{"compound": "C26H38N4NiO4", "space_group": "P-1", "method": "r2SCAN+rVV10", "unit cell volume (Z = 1) [Å³]": 598.6}
{"compound": "Y2Ge2O7", "space_group": "C2/m", "method": "PBEsol", "conventional cell volume [Å³]": 308.1, "number of formula units Z": 2, "volume per atom [Å³]": 14.01}